r²SCAN+rVV10 gives RbRhBi3 [P21/m] an intermediate principal plasma energy normalized to the largest of 0.77, a solar absorptance of a flat surface of 54 %, a luminous transmittance in daylight (10 nm film) of 33 %, a plasmonic figure of merit −ε′/ε″ at 633 nm of 0.00, a spectral reflectance at 633 nm of 45 % and an absolute reflectance anisotropy between polarizations at 633 nm of 23 points.
r2SCAN predicts that Sc₁₁Mg₉Rh₄ [Cmmm] has an intermediate principal plasma energy normalized to the largest of 0.80, a solar absorptance of a flat surface of 40 %, a luminous transmittance in daylight (200 nm film) of 0.00 %, a plasmonic figure of merit −ε′/ε″ at 555 nm of 0.23, a spectral reflectance at 555 nm of 53 % and an absolute reflectance anisotropy between polarizations at 555 nm of 3 points.
r2SCAN predicts that Lu₁₁Sn₁₀ [I4/mmm] has an intermediate principal plasma energy normalized to the largest of 1, a solar absorptance of a flat surface of 47 %, a luminous transmittance in daylight (10 nm film) of 22 %, a plasmonic figure of merit −ε′/ε″ at 633 nm of 0.00, a spectral reflectance at 633 nm of 51 % and an absolute reflectance anisotropy between polarizations at 633 nm of 8 points.